First-principles data

[DFT-r2SCAN] CuGa₅Se₈ (P4̄2m): mean Bader charge (Cu) = 0.41 e, mean Bader charge (Ga) = 1.06 e, mean Bader charge (Se) = -0.71 e
[r²SCAN+rVV10] KUSe3 (Pnma): mean surface energy of the equilibrium shape = 0.37 J/m², share of the equilibrium shape on its main form of face = 56 %, flatness of the equilibrium shape = 1.24, elongation of the equilibrium shape = 2.25, formation energy of a 5 nm particle = -1.295 eV per atom
[DFT-r2SCAN] Hf₂AsN (R3m): calculated band gap with spin-orbit coupling = 0.00 eV
[DFT-HSE06] IrNi5 (P-62m), +1.5% biaxial strain in the (0001) plane, other dimensions held: calculated band gap = 0.00 eV
[r²SCAN+U] RbNaNpBr₆ (P3̄1c): magnetisation = 0.098 T
[r²SCAN+rVV10 with HSE06 band edges] tetragonal TiAl(110)/tetragonal LaCuOSe(102) interface (remark: this method failed a lab check: a barrier's change between two metals on one substrate): electron barrier = 1.31 eV, hole barrier = 1.32 eV
[DFT-PBEsol] stannite copper cadmium tin sulfide (I4̄2m), +2.4% [001] uniaxial strain: lowest optical phonon at the zone centre (negative if imaginary) = 61.63 cm⁻¹
[DFT-r2SCAN] CoRh₂ (P4/nmm): unscreened plasma energy of free electrons = 6.62 eV, least unscreened plasma energy over polarisations = 5.13 eV, lowest plasmon = 9.16 eV, plasmonic quality −ε1/ε2 at 633 nm = 0.83, sunlight absorbed by an opaque piece = 21 %, daylight through a 10 nm film = 13 %
[DFT-HSE06] antimony(III) oxyfluoride (SbOF) (Pnma): calculated least direct gap = 4.07 eV, calculated band gap with spin-orbit coupling = 4.01 eV, calculated least direct gap with spin-orbit coupling = 4.01 eV
[DFT-r2SCAN] AuGaS2 (Pc): electron density of states mass = 0.57 m_e, effective density of conduction states at 300 K = 1.1e+19 per cm³, distance to the next conduction band = 0.56 eV, hole mass = 0.78 m_e, hole density of states mass = 1.1 m_e, effective density of valence states at 300 K = 3e+19 per cm³
[DFT-r2SCAN] EuAg₄In₈ (I4/mmm): permittivity at 633 nm (ε1) = -23, permittivity at 633 nm (ε2) = 25
[DFT-PBEsol] Ta₃Nb₄ (I4/mmm), under biaxial strain of -2.4% in the (001) plane, other dimensions fixed: density of states within about 0.2 eV of the Fermi level = 1.385 states/eV per atom, energy relative to the unstrained cell = 27.04 meV/atom, mean in-plane stress, positive in tension = -11.14 GPa
[DFT-r2SCAN] Sr2AuGa5 (Cmcm): interband ε2 (0.5 eV) = 76, interband ε2 (0.75 eV) = 62, interband ε2 (1 eV) = 37, interband ε2 (1.25 eV) = 34, interband ε2 (1.5 eV) = 28, interband ε2 (2 eV) = 22
[DFT-PBEsol] Hf₂TiRh (P4/mmm): bulk modulus = 146 GPa
[r²SCAN+rVV10] Sr₂Pd (C2/m): states at the Fermi level = 0.51 per eV per atom
[DFT-r2SCAN] Pd6Pt5In (Cmmm): plasma frequency = 4.84 eV, rms Fermi velocity = 3.45 ×10⁵ m/s, resistivity times mean free path = 8.82 ×10⁻¹⁶ Ω m², lowest plasma frequency = 4.38 eV, highest plasma frequency = 5.29 eV, resistivity times mean free path along best axis = 7.71 ×10⁻¹⁶ Ω m²